DFT results

tetragonal Cd<sub>2</sub>SnGeP<sub>4</sub> (I-4, tetragonal), neutral P monovacancy (V<sub>P</sub>), P-rich / DFT-r2SCAN / formation energy of the unrelaxed defect 2.38 eV / change in net magnetic moment 1 μ_B
ferroelectric LiNbO3 (R3c), neutral O vacancy, O-rich / DFT-r2SCAN / formation energy of the unrelaxed defect 6.63 eV / change in net magnetic moment 0.0 μ_B
delafossite CuInO2 (R-3m), neutral Cu vacancy, Cu-rich / DFT-r2SCAN / formation energy of the unrelaxed defect 1.57 eV / change in net magnetic moment 1 μ_B
hexagonal CaYPd<sub>4</sub>Al<sub>2</sub> (P-6m2, hexagonal), neutral Al monovacancy (V<sub>Al</sub>), Al-rich / DFT-r2SCAN / formation energy of the unrelaxed defect 2.38 eV / change in net magnetic moment 0.0 μ_B
Ir2Al9 (P21/c), neutral Ir vacancy, Ir-rich / DFT-r2SCAN / formation energy of the unrelaxed defect 4.57 eV / change in net magnetic moment 0.0 μ_B
orthorhombic Ba<sub>5</sub>Sb<sub>4</sub> (Cmce, orthorhombic), neutral Ba monovacancy (V<sub>Ba</sub>), site 4a at 0 0 0, Ba-rich / r²SCAN+rVV10 / formation energy of the unrelaxed defect 3.73 eV
zinc-blende beryllium monosulfide, neutral S monovacancy (V<sub>S</sub>), S-rich / DFT-r2SCAN / formation energy of the unrelaxed defect 5.51 eV / change in net magnetic moment 0.0 μ_B
orthorhombic Cs<sub>5</sub>Sr (Cmmm, orthorhombic), neutral Sr monovacancy (V<sub>Sr</sub>), Sr-rich / DFT-r2SCAN / formation energy of the unrelaxed defect -0.19 eV
tetragonal Gd<sub>2</sub>BiO<sub>2</sub> (I4/mmm, tetragonal), neutral Bi monovacancy (V<sub>Bi</sub>), Bi-rich / DFT-r2SCAN / formation energy of the unrelaxed defect 1.62 eV / change in net magnetic moment 0.0 μ_B
rhombohedral Li<sub>8</sub>Pb<sub>3</sub> (R-3m, rhombohedral), neutral Li monovacancy (V<sub>Li</sub>), site 6c at 0 0 0.27, Li-rich / DFT-r2SCAN / formation energy of the unrelaxed defect 1.06 eV
tetragonal Li<sub>2</sub>Y<sub>5</sub>In<sub>9</sub> (P4/nmm, tetragonal), neutral Y monovacancy (V<sub>Y</sub>), site 2c at 0.25 0.25 0.67, Y-rich / DFT-r2SCAN / formation energy of the unrelaxed defect 2.38 eV
orthorhombic cobalt disilicide (Cmce, orthorhombic), neutral Co monovacancy (V<sub>Co</sub>), Co-rich / DFT-r2SCAN / formation energy of the unrelaxed defect 2.33 eV / change in net magnetic moment 0.0 μ_B
hexagonal La<sub>4</sub>MnOSe<sub>6</sub> (P6<sub>3</sub>mc, hexagonal), neutral O monovacancy (V<sub>O</sub>), O-rich / DFT-r2SCAN / formation energy of the unrelaxed defect 6.96 eV / change in net magnetic moment 0.0 μ_B